Simulation summary

Q: What does r2SCAN+rVV10 with independent particles and HSE06's gap, where absorption reaches 1 per μm give for NaCuS (Cmcm) (remark: by direct transitions alone, 0.28 eV above the indirect gap)?
A: The threshold energy hν for an absorption coefficient of 1 per micron is 2.14 eV.

Task: estimate the G0W0 from r2SCAN result for NaSrLaBr6 (P3).
Answer: offset of the lowest direct bandgap above the fundamental bandgap in one-shot GW before excitonic corrections 0.07 eV

Task: estimate the DFT (r2SCAN) result for TiBe2B4 (Immm).
Answer: E_f -0.4 eV atom⁻¹

Q: What does DFT-PBEsol give for LuRh3C (Pm-3m)?
A: The electron-phonon resistivity at 300 K is 30 μΩ·cm.

Q: What does DFT (r2SCAN) give for ordered Ba0.5Sr0.5O (Pmmn) (remark: or more)?
A: The maximum eigenvalue of the hole effective-mass tensor is 50 m_e.

Task: estimate the DFT-PBEsol result for GaAuPdSn (P3m1).
Answer: D(E) averaged from about 0.2 eV below to about 0.2 eV above EF 0.422 states/eV per atom, average band velocity magnitude at EF 8.890 10⁵ m/s, modulus of rigidity (Hill average) 15.47 GPa, Hill Young's modulus EH 44.35 GPa, elastic tensor component C11 113.5 GPa and elastic tensor component C12 106.5 GPa

Q: What does rev-vdW-DF2 give for Ge2AsNCl2 (Pc)?
A: The calculated smallest valence-to-conduction band separation at the same k-point is 1.97 eV.

Task: estimate the DFT (r2SCAN) result for Y4Ni4H (P1) (no spin).
Answer: E_f -0.4 eV atom⁻¹

Q: What does DFT-PBEsol give for HfPb2 (P6_222)?
A: The logarithmic average phonon frequency ω_log is 8.1 meV, the clean-limit London penetration depth is 54 nm, the coherence length ξ of the defect-free superconductor is 1361 nm and the λep⟨(ħω)²⟩ is 43 meV².

Task: estimate the r2SCAN+rVV10 with independent particles and r2SCAN+rVV10's gap, where absorption reaches 1 per μm result for BaSrAs2 (P63/mmc).
Answer: threshold energy hν for an absorption coefficient of 1 per micron 0.52 eV

Q: What does HSE06 under pressure (with r2SCAN+rVV10's cells and pressures) give for La2NbReN6 (R3)?
A: The HSE06 bandgap deformation potential dE_g/dlnV is 2.99 eV and the HSE06 volume deformation potential of the minimum direct band gap is 4.31 eV.

Task: estimate the PBEsol+DMFT at 600 K, paramagnetic result for LiNi2O4 (Imma) (double counting: following, kelvin: 600).
Answer: paramagnetic bandgap Eg calculated with DMFT 0.0 eV, largest long-time local moment (z component, paramagnetic DMFT) 0.9 μB and largest single-axis instantaneous local moment from dynamical mean-field theory 1.35 μB

Task: estimate the revPBE result for ordered AgBr0.5Cl0.5 (P4/mmm) (remark: doubtful: it includes the strain energy of another functional's geometry).
Answer: AgCl–AgBr mixing energy (Fm-3m endmembers as reference) 2.645 meV/atom

Task: estimate the r2SCAN+rVV10 result for matlockite-type BaBrF (P4/nmm).
Answer: net spin moment 0.0 μ_B/atom

Task: estimate the vdW-DF-C09 result for Tl (P63/mmc).
Answer: lowest optical-branch frequency at the BZ center (negative for an imaginary mode) 32.32 cm-1

Q: What does r2SCAN+U+rVV10 give for caesium silver iron chloride double perovskite?
A: The average volume per atom is 26 Å3/atom.

Q: What does PBEsol+D3 give for CaAlSiH (P3m1) (-3% biaxial strain in the (0001) plane)?
A: The average volume per atom is 16 Å3/atom.

Q: What does PBE+D3(BJ) give for a sheet of VSSe (P3m1) (2 layers)?
A: The cleavage energy is 0.6 J m-2.

Q: What does DFT-PBE give for CoAl2CrO6 (R3)?
A: The average volume per atom is 9 Å3/atom.

Task: estimate the DFT (r2SCAN) result for Fe2VAl (Fm-3m).
Answer: E_f -0.3 eV atom⁻¹

Q: What does PET-OMAD-S+D3(BJ) (machine-learned potential) give for a 2D form of ZrAsBr (P3m1) (3 layers)?
A: The cleavage energy is 0.7 J m-2.

Q: What does PET-OMat-S (machine-learned potential) give for caesium auride (Pm-3m) (+1% biaxial strain in the (001) plane, other dimensions held)?
A: The E(ε) − E(0) is 0.651 meV/atom and the ⟨σ∥⟩ (tension positive) is 0.244 GPa.

Task: estimate the DFT (r2SCAN) result for Tl4OBr2 (I4/mmm).
Answer: average volume per atom 34 Å3/atom

Q: What does DFT (r2SCAN) give for tetrapalladium sulfide (P-42_1c)?
A: The density is 10.20 g/cc, the energy relative to the most stable decomposition products is -2 meV/atom, the cohesive energy (E_coh) is 4.09 eV atom⁻¹ and the total density of states (TDOS) at EF is 0.49 per eV per atom.
Measurements on it find a density of 10.27 g/cm³ (single crystal, 298 K).